Calculated properties

Q: What does r2SCAN+D3(BJ) give for C6H12S2 (P-1, no. 2)?
A: The calculated min. direct gap is 2.494 eV.